Simulation summary

film of YB₆(111) on HfTe₂(0001)
functional: r2SCAN+rVV10
work of separation: 0.454 J/m²
shortest distance across: 2.95 Å
contact potential: -0.907 eV

LaFeSnN (P4/nmm, tetragonal), ferromagnetic (001) sheets with alternating magnetization
functional: HSE06 hybrid DFT
net moment: 0.0 μB per atom

YPdAs (Pnma), at 300 K
functional: r2SCAN meta-GGA
cubic forces at classical thermal displacements percent of harmonic: 18
four phonon percent of heat carrying phonons scattering: 12
tunnelling percent of conductivity: 7

MgAg₂Cd (P4/mmm, tetragonal)
functional: rMGGAC
density of states within about 0.2 eV of the Fermi level: 0.269 states/eV per atom